Calculated properties

- NaCdSb (Pnma): r2SCAN+rVV10 ω_max 170 1/cm, maximum longitudinal phonon frequency at the Gamma point 170 1/cm, phonon band center 105 1/cm, first-moment Debye temperature 201 K, largest frequency gap in the phonon band structure 0 1/cm, zero-point energy 19.5 meV atom⁻¹
- HfTi4Mn2 (10-14) surface (R-3m, rhombohedral): r2SCAN meta-GGA vacuum work function 3.4 eV
- MnCuAu2 (Pmmn, orthorhombic): r2SCAN with spin–orbit coupling Au orbital moment for magnetization along the b axis 0.023 Bohr magnetons, gold orbital moment m_orb for S ∥ c 0.022 Bohr magnetons
- delafossite CuGaO2 (R-3m): LAK a-axis length 3.014 Å, lattice parameter c 17.341 Å; vs lab value: a = 2.98, c = 17.1 Å (delafossite)
- BaSnF6 (Fm-3m, cubic), +1.6% (111) biaxial strain, out-of-plane dimension fixed: GW (G0W0@r2SCAN) theoretical energy gap 10.3 eV
- Cs3ThU2O9 (P3m1, trigonal): r2SCAN+U d_NN(U–O) 2.09 Å, d_NN(Th–O) 2.32 Å, d_NN(Cs–O) 3.12 Å
- C4H10CaN2O5 (P-1, triclinic): r2SCAN+rVV10 and r2SCAN Frohlich constant for electrons 6.97, hole Fröhlich coupling constant 6.49, mean longitudinal optical phonon energy 51 meV
- ScHfTaO6 (P4_2nm, tetragonal): r2SCAN shifted to the HSE06 gap refractive index perpendicular to the c axis at 589 nm 2.08, refractive index along the c axis at 589 nm 2.19
- m-ZrO2, carbon–vacancy complex (CO–VO): HSE06 hybrid DFT (remark: C_O–v_O(+6) may not be converged) metastable (6+/5+) charge transition level above the VBM 2.77 eV, metastable (6+/5+) charge transition level below the CBM 2.43 eV
- MnAu3 (100) surface (I4/mmm, tetragonal), 6.0-Å-thick slab: DFT (PBEsol) vacuum work function 4.9 eV
- K2Mg3H8 (C2/m, monoclinic): r2SCAN meta-GGA electron effective mass m* 0.56 m0
- HfZr2GeO8 (P2/m, monoclinic): DFT (PBEsol) isotropic shear modulus μ (Hill approximation) 101.4 GPa, Young's modulus (Voigt–Reuss–Hill average) 263.5 GPa, Poisson's ratio (Hill) 0.299, longitudinal wave velocity of the polycrystalline aggregate 7.336 km/s, v_t (polycrystal) 3.930 km/s
- Na3Ca3GaP4 (11-20) surface (P6_3mc, hexagonal), outermost layer Na (out of NaCaP), subsurface CaP (out of NaCaP) and NaCaGaP2: r2SCAN meta-GGA azimuthally averaged tensile surface stress 0.0 N/m
- ScAgAu (I4mm, tetragonal): r2SCAN meta-GGA lowest Γ-point phonon frequency excluding acoustic modes (imaginary reported as negative) 108.9 1/cm
- TlCoMnCl6 (P1, triclinic): r2SCAN+U+rVV10 spin splitting between the valence band edges 0.01 eV, energy of the other spin channel's band edge above the conduction band minimum 2.82 eV
- FeIr (C2/m, monoclinic): r2SCAN meta-GGA modulus of elasticity in shear 108 GPa, E 281 GPa, transverse contraction ratio 0.31, mass per unit volume 15.5 g cm⁻³, bulk modulus B 240 GPa, universal anisotropy 0.28
- R-3m Ba3V2O8(0001)/Pnma LaYO3(110) interface: r2SCAN+rVV10 with HSE06 band edges valence-band offset (film minus the substrate) -1.61 eV, conduction-band offset (film minus the substrate) -2.62 eV
- YGeBi (Cmcm, orthorhombic): r2SCAN+rVV10 avg. Bader charge (Y) 1.63 e, avg. Bader charge (Ge) -1.10 e, avg. Bader charge (Bi) -0.53 e
- CuIn2PS2 (I-4m2): HSE06 with spin–orbit coupling intrinsic σ/τ along the a axis at 600 K 0.00034 ×10¹⁸ per Ω m s, intrinsic σ/τ along the a axis at 900 K 0.016 ×10¹⁸ per Ω m s, undoped electrical conductivity over relaxation time along the c axis at 600 K 0.00037 ×10¹⁸ per Ω m s, undoped electrical conductivity over relaxation time along the c axis at 900 K 0.017 ×10¹⁸ per Ω m s
- Ra2TlTaO6 (Fm-3m): DFT (PBEsol) ε(0) 37
- NiAs-type RhBi (P6_3/mmc, hexagonal): r2SCAN meta-GGA mean Bader atomic volume of rhodium 18.9 Å3, mean Bader atomic volume of bismuth 23.1 Å3
- AgInGeTe4 (I-4, tetragonal), n-type carriers: r2SCAN with spin–orbit coupling (remark: The undoped crystal's own electrons and holes change the coefficient by 10 μV/K or more up to 10¹⁹ per cm³ at 900 K, and the second set's often at heavier doping and lower temperature too. Those values hang on the gap, and on giving electrons and holes the same relaxation time. r2SCAN usually makes a gap too narrow. HSE06 gives these bands a gap of 1.10 eV) largest ratio of power factor to scattering time at room temperature 8.6 ×10¹⁰ W/(m K² s), largest ratio of power factor to scattering time at 600 K 24 ×10¹⁰ W/(m K² s), largest ratio of power factor to scattering time at 900 K 34 ×10¹⁰ W/(m K² s)
- Ca2Zn7Cu5Ge4 (Fmm2, orthorhombic): PET-OMat-S (machine-learned potential) formation enthalpy -0.2 eV/atom
- Ca3Al2Si3O12 (Ia-3d, cubic): r2SCAN meta-GGA band gap pressure coefficient 41.7 meV/GPa, theoretical band-gap deformation potential dE_g/d ln V -7.13 eV, theoretical a_V (lowest direct gap) -7.13 eV, bulk modulus B 171 GPa; vs lab value: bulk modulus = 167.8 GPa (grossular garnet, 298 K, adiabatic, near end-member composition, resonance)
- Co3InSn2 (P6/mmm, hexagonal): r2SCAN meta-GGA occupation n_5s per Sn atom 1.4, DOS-weighted average of E − E_F over occupied Sn 5s states -7.89 eV, occupation n_5p per Sn atom 2.8, DOS-weighted average of E − E_F over occupied Sn 5p states -3.75 eV
- Pm-3m Ni3Ge(110) on Fm-3m TiN(100): r2SCAN+rVV10 work per unit area to separate the interface into two free surfaces 2.88 J m-2, minimum interfacial distance 1.85 Å, contact potential difference Φ(film) − Φ(substrate) 1.50 eV
- Li7Mg (Fm-3m): r2SCAN meta-GGA optical reflectivity R at 450 nm 75 %, optical reflectivity R at 550 nm 79 %, optical reflectivity R at 633 nm 90 %, optical reflectivity R at 650 nm 91 %
- BaInSn (Imm2): r2SCAN meta-GGA density of states at the Fermi level with spin-orbit coupling 0.12 per eV per atom
- Hg3(AsO4)Br (P213): r2SCAN meta-GGA specific heat c_v at 298 K 0.229 J/(g K)
- Ca4Cu2Au5 (P2/m): r2SCAN meta-GGA width of the photon-energy range with hyperbolic dispersion 0.00 eV, mean imaginary dielectric constant ε₂ due to interband transitions at wavelengths of 800 to 2500 nm 25
- amorphous Ag15Se85: r2SCAN+rVV10 (remark: a learned potential made the glass) mass density ρ_m 5.152 g cm⁻³, E 20.869 GPa, mean coordination 2.850, average bond distance 2.538 Å, formation energy 0.081 eV/atom
- V3CrSe8 (R-3m), sheet, 1 layer: PBEsol+DMFT maximum long-time d-shell magnetic moment in the paramagnetic phase 2.747 Bohr magnetons, largest equal-time local magnetic moment of any d shell 3.098 Bohr magnetons